| Compound | Space group | Functional | Static dielectric constant |
|---|---|---|---|
| LaSeS | Cm, monoclinic | DFT (r2SCAN) | 15.3 |